Calculated properties

Within r2SCAN+rVV10, K3CuTe2 in R-3c is found to have an electron DOS mass m_de of 0.35 m0, an electron effective density of states (Nc) at 300 K of 5.1e+18 per cm³, an energy separation to the next conduction band of 0.60 eV, a hole effective mass of 3.6 m0, a hole DOS effective mass of 7.4 m0 and a 300 K effective density of valence-band states N_V of 5.1e+20 per cm³.
Y₂CoNi₄Sn₃ in No. 115 was studied in rMGGAC (remark: doubtful), where its net spin moment equals 0.21 μ_B/atom.
NbRu₂Au in No. 123 was studied in r²SCAN, where its ratio of absorption cross-section to particle volume for a small sphere suspended in water at wavelengths of 400 to 700 nm equals 6.7 μm²/μm³ and its ratio of absorption cross-section to particle volume for a small sphere suspended in water at wavelengths of 700 to 1350 nm equals 2.6 μm²/μm³.
Y₂RuRh in No. 123 was studied in r²SCAN, where its ρλ figure of merit along the worst transport axis equals 12.4 ×10⁻¹⁶ Ω m².
Within DD-r2SCANH with spin-orbit coupling, Sr₂PbO₄ in No. 55 is found to have a DD-r²SCANH direct–fundamental gap difference E_g,dir − E_g of 0.23 eV.
Within r2SCAN with spin–orbit coupling, free holes in NaCl-type YAs (remark: The undoped crystal's own electrons and holes change the coefficient by 10 μV/K or more up to 10²⁰ per cm³ at 300 K, up to 10²⁰ at 600 K and up to 10²¹ at 900 K, and the second set's often at heavier doping and lower temperature too. Those values, of which some even have their sign reversed, hang on the overlap, and on giving electrons and holes the same relaxation time. r2SCAN can close a real gap. HSE06 gives these bands no gap) is found to have a maximum S²σ/τ at 300 K of 2.4 ×10¹⁰ W/(m K² s), a maximum S²σ/τ at 600 K of 7.5 ×10¹⁰ W/(m K² s) and a maximum S²σ/τ at 900 K of 13 ×10¹⁰ W/(m K² s).
CdPb₃S₃Se in No. 160 was studied in GGA-PBEsol (remark: without LO-TO splitting), where its maximum zone-center phonon frequency (no LO-TO splitting) equals 235 1/cm.
the CuAl₂(101) (I4/mcm)/HfGe₂(001) (Cmcm) interface was studied in r2SCAN+rVV10, where its work of separation equals 1.94 J m-2, its minimum distance across the interface d_min equals 2.37 angstrom and its work function difference (film minus the substrate) equals 0.386 eV.
Sc₃Mg₃Pd₂ in No. 123 was studied in r²SCAN, where its bulk modulus B_0 equals 65 GPa.
KNa₂H₃Cl₆ in No. 12 was studied in r²SCAN, where its volume per atom equals 25.1 A^3/atom.
CoCu₂ in No. 63 was studied in r²SCAN, where its volume per atom equals 11.3 A^3/atom.
Within r²SCAN, LaNiCuSn₂ in No. 129 is found to have a 450 nm reflectance of 42 %, a 550 nm reflectance of 44 %, a 633 nm reflectance of 45 % and a 650 nm reflectance of 46 %.
RbAg₇Br₁₂ in No. 204 was studied in r2SCAN+rVV10, where its minimum Ag–Br interatomic distance equals 2.66 angstrom and its minimum Rb–Br interatomic distance equals 3.69 angstrom.
Within r2SCAN shifted to the HSE06 gap, Ag2VO2(PO4) in C2/m is found to have a refractive index n_b at 589 nm of 2.11, a c-axis refractive index at 589 nm of 2.15 and a refractive index at 589 nm for light polarized along a of 2.34.
Ti₃Fe₂Pd₂As₄ in No. 6 was studied in r²SCAN, where its mean net atomic charge of Ti from Bader analysis equals 1.44 e, its mean net atomic charge of Fe from Bader analysis equals 0.16 e, its mean net atomic charge of Pd from Bader analysis equals -0.47 e and its mean net atomic charge of As from Bader analysis equals -0.93 e.
CaCoB in No. 129 was studied in r2SCAN+rVV10, where its bulk modulus B_0 equals 64 GPa.